Calculated properties

r²SCAN+D4 predicts that lanthanum orthoferrite (LaFeO3) (remark: in its own antiferromagnetic order) has a total spin moment of 0.00 μB per formula unit.
r²SCAN+rVV10 predicts that BaMg2P2 (Pnma) has a total spin moment of 0.00 μB per formula unit.
r²SCAN gives HfMoMn4 (F-43m, No. 216) a total spin moment of 0.00 μB per formula unit.
r²SCAN+D4 gives BiAsBr5Cl (P-1, No. 2) a total spin moment of 0.00 μB per formula unit.
r²SCAN+rVV10 gives Ge4TeSe3 (Pmn21, No. 31) a total spin moment of 0.00 μB per formula unit.
r²SCAN predicts that GdAg2Ge2 (I4/mmm, No. 139) has a total spin moment of 0.00 μB per formula unit.
DFT-LDA predicts that MnTiO4 (Cmmm, No. 65) (remark: not the ground state) has a total spin moment of 3.00 μB per formula unit.
r²SCAN predicts that TiMnFe4 (F-43m, No. 216) has a total spin moment of 11.33 μB per formula unit.
r²SCAN predicts that CsTcH8 (C2/m, No. 12) has a total spin moment of 0.00 μB per formula unit.
SCAN gives Hf2ReMn3 (R-3m, No. 166) (remark: doubtful; another spin order may be lower) a total spin moment of 4.36 μB per formula unit.
GGA-PBE gives TiVO4 (Imm2, No. 44) a total spin moment of 0.99 μB per formula unit.
HSE predicts that SrCu2AsF8 (P-1) (remark: another spin order may be lower) has a total spin moment of 1.00 μB per formula unit.
r²SCAN+U gives NaFe2O3 (P21/m, No. 11) a total spin moment of 1.00 μB per formula unit.
GGA-PBEsol gives Y2ZrN3 (P-3m1) a total spin moment of 0.00 μB per formula unit.
HSE gives NaScSe2 (R-3m) a total spin moment of 0.00 μB per formula unit.
r²SCAN gives Cu2V4O11 (P-1) a total spin moment of 0.00 μB per formula unit.